LaNbO3 in No. 28 by PET-MAD, harmonic, at constant volume, on a structure that the potential relaxed and DFT didn't => lattice specific heat Cv at 298 K (harmonic phonons, ML potential) 100.0 J/(mol K)
Fe11CuAl22 in P4/mmm by a learned potential, harmonic, at constant volume, without any electrons' part, on a structure that the potential relaxed and DFT didn't => lattice specific heat Cv at 298 K (harmonic phonons, ML potential) 721 J/(mol K)
NbO5Y2 in No. 12 by PET-MAD, harmonic, at constant volume, on a structure that the potential relaxed and DFT didn't => lattice specific heat Cv at 298 K (harmonic phonons, ML potential) 158.4 J/(mol K)
Au3BiCaF2 in No. 11 by a learned potential, harmonic, at constant volume, without any electrons' part, on a structure that the potential relaxed and DFT didn't => lattice specific heat Cv at 298 K (harmonic phonons, ML potential) 163.1 J/(mol K)
Nb2Se5Ta in No. 11 by PET-OMat, harmonic, at constant volume, on a structure that the potential relaxed and DFT didn't => lattice specific heat Cv at 298 K (harmonic phonons, ML potential) 187.2 J/(mol K)
AuGeV2 in No. 139 by PET-OMat, harmonic, at constant volume, on a structure that the potential relaxed and DFT didn't => lattice specific heat Cv at 298 K (harmonic phonons, ML potential) 94.0 J/(mol K)
C2O6Ti in No. 14 by a learned potential, harmonic, at constant volume, without any electrons' part, on a structure that the potential relaxed and DFT didn't => lattice specific heat Cv at 298 K (harmonic phonons, ML potential) 130.5 J/(mol K)
CuNb7S16 in No. 13 by a learned potential, harmonic, at constant volume, without any electrons' part, on a structure that the potential relaxed and DFT didn't => lattice specific heat Cv at 298 K (harmonic phonons, ML potential) 523 J/(mol K)